AgInGa4Te8 in C2, electrons by r2SCAN + SOC (remark: The undoped crystal's own electrons and holes change the coefficient by 10 μV/K or more up to 10¹⁸ per cm³ at 600 K and up to 10¹⁹ at 900 K, and the second set's often at heavier doping and lower temperature too. Those values hang on the gap, and on giving electrons and holes the same relaxation time. r2SCAN usually makes a gap too narrow. HSE06 gives these bands a gap of 0.75 eV) => absolute Seebeck coefficient S(T = 900 K) at doping level N = 1e+18 cm⁻³ -223 uV/K, absolute Seebeck coefficient S(T = 900 K) at doping level N = 1e+19 cm⁻³ -278 uV/K, absolute Seebeck coefficient S(T = 900 K) at doping level N = 1e+20 cm⁻³ -139 uV/K
Zn3Co in I4/mmm by r2SCAN meta-GGA => mean Bader charge on cobalt atoms -0.15 e, mean Bader charge on zinc atoms 0.05 e
UY2Cs2Te6 in C2/m by r2SCAN+rVV10 => EFG tensor eigenvalue Vzz for Cs -8.44 ×10²¹ V/m², Cs quadrupolar asymmetry parameter ηQ 0.02, unsigned quadrupole coupling constant (QCC) of Cs 0.700 MHz, highest nuclear quadrupole resonance frequency of cesium 0.150 MHz, EFG tensor eigenvalue Vzz for Y 0.134 ×10²¹ V/m², Y quadrupolar asymmetry parameter ηQ 0.47
Ga23O27N5 in P1 by r2SCAN meta-GGA => hull distance 68 meV per atom, cohesive energy Ec 4.78 eV per atom, crystal density 6.17 g/cc
HfKO3 in C2/c by DFT (PBEsol) => calculated energy gap 3.50 eV
lutetium scandate (LuScO3) in P63cm, at 300 K by r2SCAN meta-GGA => single-grain lattice thermal conductivity κl (a axis, 100 nm grain) 5.9 W/(m·K), intragranular κ_lat along the b axis (grain size 100 nm) 5.9 W/(m·K), lattice contribution to the thermal conductivity along c within one grain of size 100 nm 4.2 W/(m·K)
ErCe2K3S6 in C2/m by r2SCAN+rVV10 (remark: 4f levels left out) => calculated min. direct gap 0.81 eV
Mo3Co2N in P4132 by r2SCAN meta-GGA => formation energy from the elements -0.15 eV per atom
Be2MnNb in R-3m by r2SCAN meta-GGA => B0 136 GPa
AlFeAg2O4 in P-3m1, at 600 K by r2SCAN+U => phonon thermal conductivity along the a axis 11 W/(m·K), lattice contribution to the b-axis thermal conductivity 11 W/(m·K), c-axis lattice thermal conductivity 11 W/(m·K)
Zn4Pt2Pd5 in C2/m by r2SCAN meta-GGA => reflectance at 450 nm 54 %, reflectance at 550 nm 59 %, reflectance at 633 nm 62 %, reflectance at 650 nm 62 %
Pt2Ba2Ge in C2/c by r2SCAN meta-GGA => interband part of Im ε(ω) at a photon energy of 0.5 eV 41, interband part of Im ε(ω) at a photon energy of 0.75 eV 28, interband part of Im ε(ω) at a photon energy of 1 eV 23, interband part of Im ε(ω) at a photon energy of 1.25 eV 27, interband part of Im ε(ω) at a photon energy of 1.5 eV 22, interband part of Im ε(ω) at a photon energy of 2 eV 14
Mg6AgAu5 in Cmmm by r2SCAN meta-GGA => bandwidth of hyperbolic dispersion 0.00 eV, average interband ε₂ between 800 and 2500 nm 27
Y3NiPt2Pb3 in P-62m by r2SCAN meta-GGA => mean Y Bader volume 15.5 Å³, mean Ni Bader volume 16.0 Å³, mean Pt Bader volume 28.5 Å³, mean Pb Bader volume 26.0 Å³
CuPd6Sc in Fm-3m by r2SCAN meta-GGA => B0 165 GPa
C8H9CoNO6 in P-1 by r2SCAN+rVV10 => Pugh's ductility index (B/G) 2.36, longitudinal wave velocity 4.78 km s⁻¹, shear wave velocity 2.49 km s⁻¹, average sound speed v_avg 2.78 km s⁻¹, Debye temperature 397 K, minimum lattice thermal conductivity 1.2 W/(m·K)